Calculations on Cs2RbSnSb2 [Ibam] with r2SCAN+rVV10 yield a resistivity times mean free path along worst axis of 866 ×10⁻¹⁶ Ω m².
With r²SCAN, we obtain for SrMg2Pd2 [I4/mmm] a resistivity times mean free path along worst axis of 17.5 ×10⁻¹⁶ Ω m².
Calculations on ScNb2Ga2 [P4/mbm] with r²SCAN yield a resistivity times mean free path along worst axis of 25.2 ×10⁻¹⁶ Ω m² and a spin polarisation of current of 11 %.
With r²SCAN, we obtain for Y3MnAl3Si2 [P-62m] a resistivity times mean free path along worst axis of 37.1 ×10⁻¹⁶ Ω m².
With r²SCAN, we obtain for Hf2Fe3Ir [P63/mmc] a resistivity times mean free path along worst axis of 19.3 ×10⁻¹⁶ Ω m².
Calculations on La6Si2SbTe3 [C2/m] with r2SCAN+rVV10 yield a resistivity times mean free path along worst axis of 59.3 ×10⁻¹⁶ Ω m².
With r²SCAN, we obtain for LaRh2O5 [Pnma] a resistivity times mean free path along worst axis of 156 ×10⁻¹⁶ Ω m² and a spin polarisation of current of -100 %.
With r²SCAN, we obtain for Th3B2C3 [P2/m] a resistivity times mean free path along worst axis of 50.6 ×10⁻¹⁶ Ω m².
Calculations on Hf2Ni3AuAl2 [P3m1] with r²SCAN yield a resistivity times mean free path along worst axis of 123 ×10⁻¹⁶ Ω m².
Calculations on Mg3NiRh2 [Cmmm] with r²SCAN yield a resistivity times mean free path along worst axis of 14.0 ×10⁻¹⁶ Ω m².
Calculations on Y3Ga5 [Pnma] with r²SCAN yield a resistivity times mean free path along worst axis of 38.2 ×10⁻¹⁶ Ω m².
With r²SCAN, we obtain for Ca3Zn7Ga4 [C2/m] a resistivity times mean free path along worst axis of 20.8 ×10⁻¹⁶ Ω m².